Calculated properties

Q: What does DFT (PBEsol) give for Sc2Rh4ZnPb (space group R-3m)?
A: The formation energy is -0.71 eV/atom.

Task: estimate the MACE-MPA-0 (machine-learned potential) result for Au5Si3 (space group P4/mmm).
Answer: formation energy 0.18 eV/atom

Q: What does WC give for Cs2TlPO4 (space group Imm2)?
A: The formation energy is -1.94 eV/atom.

Task: estimate the DFT (r2SCAN) result for Ba3Mg3CdAu4 (space group Cm).
Answer: formation energy -0.62 eV/atom